Calculated properties

Q: What does r²SCAN+rVV10 give for 1T-PtS2?
A: The shear modulus is 35.4 GPa, the Young's modulus is 86.0 GPa, the Poisson ratio is 0.21, the density is 7.68 g/cm³, the hydrostatic bulk modulus is 24.2 GPa and the universal anisotropy index is 7.0.
As measured, it has a density of 7.85 g/cm³ (hexagonal, 298 K).

Q: What does r2SCAN give for BaCaRu2Ge2 [P4mm, No. 99]?
A: The shear modulus is 29.5 GPa, the Young's modulus is 72.3 GPa, the Poisson ratio is 0.22, the density is 6.15 g/cm³, the hydrostatic bulk modulus is 32.4 GPa and the universal anisotropy index is 3.1.

Q: What does r2SCAN give for SrPbSiO4 [P212121, No. 19]?
A: The shear modulus is 44.5 GPa, the Young's modulus is 111 GPa, the Poisson ratio is 0.24, the density is 6.26 g/cm³, the hydrostatic bulk modulus is 71.3 GPa and the universal anisotropy index is 0.06.

Q: What does r2SCAN give for CrRu4Ga3 [I4/mmm, No. 139]?
A: The shear modulus is 106 GPa, the Young's modulus is 275 GPa, the Poisson ratio is 0.29, the density is 10.3 g/cm³, the hydrostatic bulk modulus is 221 GPa and the universal anisotropy index is 0.21.

Q: What does r2SCAN give for Cu4Ge [I4/m, No. 87]?
A: The shear modulus is 51 GPa and the Young's modulus is 137 GPa.

Q: What does r2SCAN give for Ta4MoFe [P4/mmm]?
A: The shear modulus is 84.7 GPa, the Young's modulus is 225 GPa, the Poisson ratio is 0.33, the density is 14.8 g/cm³, the hydrostatic bulk modulus is 218 GPa and the universal anisotropy index is 0.12.

Task: estimate the r2SCAN result for Y5Cu4Au [P4/mmm].
Answer: shear modulus 36.9 GPa, Young's modulus 95.6 GPa, Poisson ratio 0.30, density 6.99 g/cm³, hydrostatic bulk modulus 78.0 GPa and universal anisotropy index 0.01

Task: estimate the r2SCAN result for Mn3Rh3Pt2 [Cmmm, No. 65].
Answer: shear modulus 98.5 GPa, Young's modulus 253 GPa, Poisson ratio 0.28, density 12.6 g/cm³, hydrostatic bulk modulus 194 GPa and universal anisotropy index 0.62